First-principles data

At the DFT (LDA) level, As_Sb in Ti2SbS (space group No. 160) (sublattice concentration 1/16) shows a mean density of states in a window of roughly ±0.4 eV centred on E_F of 0.717 states/eV per atom.

At the AM05 level, Hf2Cr3Si (space group No. 194) shows a mean density of states in a window of roughly ±0.4 eV centred on E_F of 0.922 states/eV per atom.

According to DFT-PBEsol, Au_Ta in alpha-Ta2C (space group No. 164) (sublattice concentration 1/18) has a mean density of states in a window of roughly ±0.4 eV centred on E_F of 0.311 states/eV per atom.

At the HSEsol level, O substituting for Cl in Rb2NbCl6 (space group Fm-3m) (1 in 24) (remark: doubtful: the cells may be in different spin or electronic states, so their differences needn't come from the stated change) shows a mean density of states in a window of roughly ±0.4 eV centred on E_F of 0.376 states/eV per atom.

According to r2SCAN+SOC, a neutral Nb-on-Zr antisite (site 2 of 2) in Zr2Ti2NbN5 (space group R3m) (40-atom cell) (remark: doubtful: the cells may differ in a second way, such as a distortion that only some of them made, so their differences needn't come from the stated change) has a mean density of states in a window of roughly ±0.4 eV centred on E_F of 0.377 states/eV per atom.

According to DFT-HSE06, Ni_Se× (next to 2 Ni and 2 Pd) in Pd2NiSe4 (space group No. 74) (28 atoms per supercell) has a mean density of states in a window of roughly ±0.4 eV centred on E_F of 0.332 states/eV per atom.

At the DFT-HSE06 level, CoPdZrSi2 (space group No. 22) (ordered variant in F222) shows a mean density of states in a window of roughly ±0.4 eV centred on E_F of 0.400 states/eV per atom.